{"formula": "tetragonal CsLiZnS2", "sg": "#119", "xc": "PET-OMAD-S (machine-learned potential)", "unit cell volume [Å³]": 221.4, "number of formula units Z": 2}
{"formula": "triclinic Li2Be(CO3)2", "sg": "#1", "xc": "HSE06", "unit cell volume (Z = 1) [Å³]": 106.5, "volume per atom [Å³]": 9.680}